Calculated properties

| Compound | Symmetry | Method | Result |
|---|---|---|---|
| K2 Sc2 Se6 Sn1 | C2/m | DFT-HSE06 | calculated band-gap energy 1.43 eV |
| Ba2 Ga16 Pt9 | Immm | DFT-r2SCAN | calculated band-gap energy (incl. SOC) 0.00 eV |